Task: estimate the HSE06 result for Ir4Rh4Zn4MgAl3 in P-42m.
Answer: volume of the unit cell (Z = 1) 215.6 Å³

Task: estimate the rev-vdW-DF2 result for CdRe2O8 in No. 164.
Answer: cell volume 192.8 Å³ and number of atoms in the cell 11

Q: What does PBE give for Sn2Si4C5Ge in No. 6?
A: The conventional cell volume (Z = 1) is 166.4 Å³ and the volume per atom is 13.86 Å³.

Q: What does r2SCAN+rVV10 give for Pr3Zr2Sb3 in No. 123?
A: The unit cell volume is 233.0 Å³ and the number of atoms in the cell is 8.

Task: estimate the SCAN result for TiSiC2 in No. 115.
Answer: volume of the conventional unit cell (4 atoms) 46.87 Å³

Task: estimate the rigid-ion Morse (force field) result for Mg4Zn2GeO8 in No. 139.
Answer: unit-cell volume (30 atoms) 300.0 Å³

Task: estimate the r²SCAN result for ScMgRhIr in No. 216.
Answer: cell volume V 250.2 Å³ and number of formula units Z 4

Q: What does HSE06 give for TlSnI3 in No. 63?
A: The unit-cell volume is 834.4 Å³ and the number of formula units Z is 4.